Simulation summary

According to r2SCAN meta-GGA, sodium yttrium oxide (C2/c, No. 15) has a highest polar longitudinal frequency of 601 cm-1.
According to r2SCAN meta-GGA, Cu2Ba2O5 (Pna21, No. 33) has a volume of 16.9 Å³/atom.